Computed values

HSE06 + SOC gives holes in tetragonal AgZn2GaSe4 (silver zinc gallium selenide) (I-42m, tetragonal) a (PF/τ)_max (300 K) of 8.0 ×10¹⁰ W/(m K² s), a (PF/τ)_max (600 K) of 28 ×10¹⁰ W/(m K² s) and a (PF/τ)_max (900 K) of 48 ×10¹⁰ W/(m K² s).

r2SCAN + SOC predicts that electrons in BaSeS2 (P-421m) has a (PF/τ)_max (300 K) of 8.4 ×10¹⁰ W/(m K² s), a (PF/τ)_max (600 K) of 25 ×10¹⁰ W/(m K² s) and a (PF/τ)_max (900 K) of 42 ×10¹⁰ W/(m K² s).

HSE06 + SOC predicts that holes in tetragonal Mg2SeS (P-4m2, tetragonal) has a (PF/τ)_max (300 K) of 31 ×10¹⁰ W/(m K² s), a (PF/τ)_max (600 K) of 64 ×10¹⁰ W/(m K² s) and a (PF/τ)_max (900 K) of 82 ×10¹⁰ W/(m K² s).

HSE06 + SOC gives electrons in K2MgB4N4H20 (I41/a) a (PF/τ)_max (300 K) of 4.2 ×10¹⁰ W/(m K² s), a (PF/τ)_max (600 K) of 10 ×10¹⁰ W/(m K² s) and a (PF/τ)_max (900 K) of 14 ×10¹⁰ W/(m K² s).